Calculated properties

When ScAlN2 in R-3m is calculated with PBEsol, the volume of the conventional unit cell (hexagonal axes) is 117.1 Å³ and the number of formula units Z is 3. When CdHgSeTe in P-4m2 is calculated with Stillinger-Weber (force field), the volume of the conventional unit cell (8 atoms) is 246.3 Å³ and the volume per atom is 30.79 Å³. We ran PBE on CsCl-type TlBr in Pm-3m and found that its cell volume (Z = 1) is 66.52 Å³. We ran r2SCAN+U on O9ScSr3V2 in P-3m1 and found that its unit cell volume (Z = 1) is 178.8 Å³. When NbW2 in Cmcm is calculated with PET-OMAD-S (machine-learned potential), the conventional cell volume (12 atoms) is 195.2 Å³ and the volume per atom is 16.27 Å³. When Cl6Cs2InNa in Fm-3m is calculated with PBEsol, the conventional cell volume is 1157 Å³ and the number of atoms in the cell is 40. When Hf3IrZr2 in R-3m is calculated with r2SCAN+rVV10, the volume of the conventional unit cell (hexagonal axes) is 378.7 Å³, the number of formula units Z is 3 and the volume per atom is 21.04 Å³. We ran MACE-MPA-0 (machine-learned potential) on Ge2PbSn in R3m and found that its cell volume V (hexagonal axes) is 363.9 Å³, its number of formula units Z is 3 and its volume per atom is 30.32 Å³. We ran r2SCAN+rVV10 on Cr3O6Pb in C2/m and found that its unit-cell volume (20 atoms) is 255.8 Å³ and its volume per atom is 12.79 Å³. When HfO3Zn in R-3 is calculated with PET-OMat-S (machine-learned potential), the cell volume (hexagonal axes, 30 atoms) is 356.1 Å³. We ran MACE-MPA-0 (machine-learned potential) on InSn in P6_3/mmc and found that its unit cell volume is 118.8 Å³, its number of formula units Z is 2 and its volume per atom is 29.70 Å³. We ran r2SCAN+U on Cs3O16V7 in P-1 and found that its unit cell volume (52 atoms) is 977.6 Å³.